Simulation summary

Formula  Space group  Method  Result
Ge2Hf2Rh  P4/mbm  r2SCAN meta-GGA  zz component of the Ge electric-field-gradient tensor in its principal axis system 7.13 ×10²¹ V/m²; asymmetry parameter of the electric field gradient at Ge 0.40; unsigned quadrupole coupling constant (QCC) of Ge 33.8 MHz; highest ν_NQR(Ge) 5.56 MHz
CrF5Sr  C2/c  r²SCAN+U  zz component of the Sr electric-field-gradient tensor in its principal axis system -2.97 ×10²¹ V/m²; asymmetry parameter of the electric field gradient at Sr 0.83; unsigned quadrupole coupling constant (QCC) of Sr 21.9 MHz; highest ν_NQR(Sr) 3.44 MHz; zz component of the Cr electric-field-gradient tensor in its principal axis system 6.28 ×10²¹ V/m²; asymmetry parameter of the electric field gradient at Cr 0.91
FrAl5S8  C2/m  r2SCAN meta-GGA  zz component of the Fr electric-field-gradient tensor in its principal axis system 18.0 ×10²¹ V/m²; asymmetry parameter of the electric field gradient at Fr 0.87
BTe4Zr4  C2/m  r2SCAN meta-GGA  zz component of the B electric-field-gradient tensor in its principal axis system -0.26 ×10²¹ V/m²; asymmetry parameter of the electric field gradient at B 0.16; unsigned quadrupole coupling constant (QCC) of B 0.254 MHz; highest ν_NQR(B) 0.127 MHz
Ba2Bi4In  I4/mmm  r²SCAN+rVV10  zz component of the Ba electric-field-gradient tensor in its principal axis system 3.62 ×10²¹ V/m²; asymmetry parameter of the electric field gradient at Ba 0.93; unsigned quadrupole coupling constant (QCC) of Ba 20.6 MHz; highest ν_NQR(Ba) 11.7 MHz; zz component of the In electric-field-gradient tensor in its principal axis system 4.32 ×10²¹ V/m²; asymmetry parameter of the electric field gradient at In 0.00
Cu3STe2  Cmcm  r2SCAN meta-GGA  zz component of the Te electric-field-gradient tensor in its principal axis system 53.7 ×10²¹ V/m²; asymmetry parameter of the electric field gradient at Te 0.18; zz component of the S electric-field-gradient tensor in its principal axis system -1.39 ×10²¹ V/m²; asymmetry parameter of the electric field gradient at S 0.67; unsigned quadrupole coupling constant (QCC) of S 2.33 MHz; highest ν_NQR(S) 1.25 MHz
Au3K2P2Rb  R-3m  r²SCAN+rVV10  zz component of the Rb electric-field-gradient tensor in its principal axis system -3.80 ×10²¹ V/m²; asymmetry parameter of the electric field gradient at Rb 0.00; unsigned quadrupole coupling constant (QCC) of Rb 12.3 MHz; highest ν_NQR(Rb) 6.13 MHz; zz component of the K electric-field-gradient tensor in its principal axis system 0.23 ×10²¹ V/m²; asymmetry parameter of the electric field gradient at K 0.00
Hg2I2PbS2  P4/mbm  r²SCAN+rVV10  zz component of the Pb electric-field-gradient tensor in its principal axis system -9.75 ×10²¹ V/m²; zz component of the S electric-field-gradient tensor in its principal axis system -11.2 ×10²¹ V/m²; asymmetry parameter of the electric field gradient at S 0.51; unsigned quadrupole coupling constant (QCC) of S 18.7 MHz; highest ν_NQR(S) 9.77 MHz
V5CoIr4  P4/mmm  r2SCAN meta-GGA  zz component of the Co electric-field-gradient tensor in its principal axis system 3.96 ×10²¹ V/m²; asymmetry parameter of the electric field gradient at Co 0.00; unsigned quadrupole coupling constant (QCC) of Co 40.2 MHz; highest ν_NQR(Co) 8.61 MHz
palladium diarsenide (PdAs2)  C2/c  r2SCAN meta-GGA  zz component of the As electric-field-gradient tensor in its principal axis system -15.0 ×10²¹ V/m²; asymmetry parameter of the electric field gradient at As 0.50; unsigned quadrupole coupling constant (QCC) of As 113 MHz; highest ν_NQR(As) 58.6 MHz
LaNi3Pd2  P6/mmm  r2SCAN meta-GGA  zz component of the La electric-field-gradient tensor in its principal axis system 10.4 ×10²¹ V/m²; asymmetry parameter of the electric field gradient at La 0.00; unsigned quadrupole coupling constant (QCC) of La 51.7 MHz; highest ν_NQR(La) 11.1 MHz; zz component of the Ni electric-field-gradient tensor in its principal axis system 0.91 ×10²¹ V/m²; asymmetry parameter of the electric field gradient at Ni 0.10
Fe17InO24  Imm2  r²SCAN+U  zz component of the In electric-field-gradient tensor in its principal axis system -0.26 ×10²¹ V/m²; asymmetry parameter of the electric field gradient at In 0.91; unsigned quadrupole coupling constant (QCC) of In 4.93 MHz; highest ν_NQR(In) 0.764 MHz
C2H8AuBrN4S2  C2/c  r²SCAN+rVV10  zz component of the S electric-field-gradient tensor in its principal axis system 19.8 ×10²¹ V/m²; asymmetry parameter of the electric field gradient at S 0.52; unsigned quadrupole coupling constant (QCC) of S 33.2 MHz; highest ν_NQR(S) 17.4 MHz
Fr4Se4Ti  I-42m  r²SCAN+rVV10  zz component of the Fr electric-field-gradient tensor in its principal axis system 11.9 ×10²¹ V/m²; asymmetry parameter of the electric field gradient at Fr 0.57; zz component of the Ti electric-field-gradient tensor in its principal axis system -0.155 ×10²¹ V/m²; asymmetry parameter of the electric field gradient at Ti 0.00; unsigned quadrupole coupling constant (QCC) of Ti 0.924 MHz; highest ν_NQR(Ti) 0.198 MHz
SnTe4Zn2  P-42m  r²SCAN+rVV10  zz component of the Zn electric-field-gradient tensor in its principal axis system -0.53 ×10²¹ V/m²; asymmetry parameter of the electric field gradient at Zn 0.27; unsigned quadrupole coupling constant (QCC) of Zn 1.56 MHz; highest ν_NQR(Zn) 0.462 MHz; zz component of the Sn electric-field-gradient tensor in its principal axis system -0.15 ×10²¹ V/m²; asymmetry parameter of the electric field gradient at Sn 0.00
Sc4SnC2Te  P-6m2  r2SCAN meta-GGA  zz component of the Sn electric-field-gradient tensor in its principal axis system -37.0 ×10²¹ V/m²; asymmetry parameter of the electric field gradient at Sn 0.00; zz component of the C electric-field-gradient tensor in its principal axis system 0.39 ×10²¹ V/m²; asymmetry parameter of the electric field gradient at C 0.00; zz component of the Te electric-field-gradient tensor in its principal axis system 1.23 ×10²¹ V/m²; asymmetry parameter of the electric field gradient at Te 0.00